Simulation summary

Compound	Space group	Method	Remark	Result
Y4Te3Se4	#12	r2SCAN + SOC	-	900 K conductivity-to-relaxation-time ratio (undoped) 0.0013 ×10¹⁸ per Ω m s
Dy6TeO12	#148	r²SCAN	4f moments left out	net magnetization 0.0 μB per atom